First-principles data

r²SCAN+U predicts that Li4MnHfO6 [C2] has a sizes of spin moments (with spin-orbit coupling, Mn) of 2.63 μB and a net spin moment (with spin-orbit coupling) of 3.00 μB per formula unit.

DFT (r2SCAN) predicts that tetragonal HfTaN [P4/nmm, tetragonal] has a states at the Fermi level per eV per atom of its element (Hf 5d) of 0.44, a states at the Fermi level per eV per atom of its element (Ta 5d) of 0.68 and a states at the Fermi level per eV per atom of its element (N 2p) of 0.14.

r²SCAN+rVV10 predicts that a substitutionally disordered alloy of GeSe$_{0.104}$S$_{0.896}$ [Pnma, orthorhombic] has a mixing energy of 2.0 meV/atom, an interaction parameter of 0.042 eV per shared site, a density of 4.25 g/cm³ and a volume above Vegard's law of 0.4 %.

DD-RSH-CAM predicts that F on Se's site in 2H-MoSe2 [P63/mmc] has a zero phonon line (electron capture at charge +1) of 0.86 eV, a relaxation energy (electron capture at charge +1) of 0.33 eV, a mean phonon energy (electron capture at charge +1) of 14 meV, a lower bound on the Huang Rhys factor (electron capture at charge +1) of 23.2, a classical barrier to nonradiative capture (electron capture at charge +1) of 0.21 eV and an emission peak if radiative (electron capture at charge +1) of 0.53 eV.

DFT-LDA gives monoclinic PtNb$_2$Se$_6$ [C2/m, monoclinic] (under 1 GPa) a calculated band gap of 0.0 eV.

DFT-LDA gives Cs2PoBrCl5 [I4mm] ((100)-plane biaxial strain: +3%, cell clamped out of plane) an energy relative to the unstrained cell of 6.620 meV/atom and a mean in-plane stress, positive in tension of 1.056 GPa.

r²SCAN+rVV10 gives monoclinic K$_3$NdPm$_2$Te$_6$ [C2/m, monoclinic] (remark: 4f levels left out) an energy above hull of 0.0 meV/atom, a density of 4.98 g/cm³ and a formation energy with spin-orbit coupling of -1.661 eV/atom.

r²SCAN with spin–orbit coupling predicts that ScIn3S6 [P21/m] has a valence spin splitting of 0.00 meV, a valence spin splitting coefficient α of 0.00 eV Å, a conduction spin splitting of 0.00 meV and a conduction spin splitting coefficient α of 0.00 eV Å.

DFT (r2SCAN) predicts that Ca2La6YNi3N9 [C2/m] has a shear modulus of 57 GPa and a Young's modulus of 148 GPa.

DFT (r2SCAN) predicts that monoclinic YIr$_6$B$_5$ [C2/m, monoclinic] has a nearest neighbours (B–B) of 1.79 Å, a nearest neighbours (Ir–B) of 2.00 Å and a nearest neighbours (Y–B) of 3.01 Å.

r²SCAN with spin–orbit coupling predicts that monoclinic GeSiON$_2$ [P2$_1$, monoclinic] has a valence spin splitting of 3 meV and a conduction spin splitting of 0.00 meV.

DFT (r2SCAN) predicts that TlAuS2 [P4/mbm] has a calculated band gap of 0.1 eV.